| compound | space group | functional | result |
|---|---|---|---|
| MoNbN2 | R-3m | GGA-PBE | cell volume V (hexagonal axes, Z = 3) 125.9 Å³ |
| NiPtCo2Cu2 | P4/mmm | MACE-MPA-0 (machine-learned potential) | cell volume V (6 atoms) 73.49 Å³ |